Computed values

Crystal	Symmetry	Case	Theory	Result
TiSnF₆	P2₁	-	a learned potential, harmonic, at constant volume, on a structure that the potential relaxed and DFT didn't	constant-volume heat capacity CV at 298 K (MLIP, harmonic approximation) 166.4 J/(mol K)
Co₂AlGe	Fm3̄m	-	PBEsol+DMFT	γ 25.116 mJ/(mol K²)
Nb10Si6C	P-31m	-	DFT (r2SCAN)	V(300 K) 15.42 Å³ per atom; density ρ at room temperature 7.03 g cm⁻³; static bulk modulus 211 GPa; bulk modulus K at T = 0 K 208 GPa; bulk modulus K at room temperature 205 GPa; isobaric heat capacity at room temperature 376 J/(mol K)
Co₄Ni₅	I4/mmm	(001) slab, 3.5-Å-thick slab	PBEsol+DMFT	γ 416.34 mJ/(mol K²)
Ir₂InGa₂	I4/mmm	-	DFT (r2SCAN)	formation energy relative to the convex hull 94 meV per atom; atomisation energy per atom 4.81 eV atom⁻¹; DOS at the Fermi level 0.21 per eV per atom; γ_band 2.45 mJ/(mol K²); mass density 12.78 g cm⁻³; ΔEf with SOC -0.324 eV atom⁻¹
La2NiAu	Pmn21	-	DFT (r2SCAN)	formation energy relative to the convex hull 37 meV per atom; atomisation energy per atom 4.53 eV atom⁻¹; DOS at the Fermi level 0.89 per eV per atom; γ_band 8.36 mJ/(mol K²); mass density 8.73 g cm⁻³; ΔEf with SOC -0.567 eV atom⁻¹
Ca5PdPt2	I4/mcm	-	DFT (r2SCAN)	formation energy relative to the convex hull 7 meV per atom; atomisation energy per atom 4.01 eV atom⁻¹; DOS at the Fermi level 0.37 per eV per atom; γ_band 7.04 mJ/(mol K²); mass density 5.61 g cm⁻³; ΔEf with SOC -0.750 eV atom⁻¹
Sn4SeS3	Pm	-	r2SCAN+rVV10	phonon entropy Sph(50 K) 55.2 J/(mol K); phonon entropy Sph(100 K) 132.8 J/(mol K); phonon entropy Sph(200 K) 245.6 J/(mol K); phonon entropy Sph(298 K) 320.0 J/(mol K); phonon entropy Sph(600 K) 456.0 J/(mol K); phonon entropy Sph(1000 K) 557.6 J/(mol K)